Calculated properties

Within r2SCAN, ScTiInAl intermetallic in I4/mmm, #139 is found to have a unit cell volume of 308.8 Å³, a number of formula units Z of 4 and a volume per atom of 19.30 Å³.
Nb2CSe2 in R-3m, #166 was studied in r²SCAN+D3(BJ), where its conventional cell volume (hexagonal axes, 15 atoms) equals 259.9 Å³.
Within r²SCAN+rVV10, HfGe2MoTe3O2F16 in C2 is found to have a unit-cell volume (100 atoms) of 1523 Å³.
Ni in Fm-3m was studied in r2SCAN, where its volume of the conventional unit cell equals 42.12 Å³ and its number of atoms in the cell equals 4.
Within r2SCAN, Ca2AlNbO6 in P21/c is found to have a unit cell volume of 221.2 Å³, a number of atoms in the cell of 20 and a volume per atom of 11.06 Å³.
the potassium palladium arsenide KPd4As2 in R-3m, #166 was studied in r2SCAN, where its unit cell volume (hexagonal axes, 21 atoms) equals 420.8 Å³.
SrBiO2Br in I4mm, #107 was studied in r²SCAN+rVV10, where its cell volume V equals 206.6 Å³ and its number of atoms in the cell equals 10.
Within PET-OMat-S (machine-learned potential), the europium zinc germanide EuZn2Ge2 in P4/nmm, #129 is found to have a conventional cell volume (10 atoms) of 201.4 Å³.